{"formula": "Ti₄MnCu₃", "sg": "P4/mmm", "xc": "r2SCAN", "net magnetic moment [μB per formula unit]": 2.68}